DFT results

TiSnTe [P4/nmm] by anisotropic Eliashberg theory in PBEsol -> superconducting temperature by anisotropic Eliashberg theory 0.0 K
NiMn2TiO6 [R3] by r2SCAN+U -> calculated band gap 0.90 eV
ordered K0.5Li2.5Sb [R-3m] by DFT-r2SCAN -> density 3.00 g/cm³, energy above competing phases 34 meV/atom, cohesive energy 2.42 eV/atom
LiCdBO3 [P-1] by r2SCANh -> formation energy -2.16 eV per atom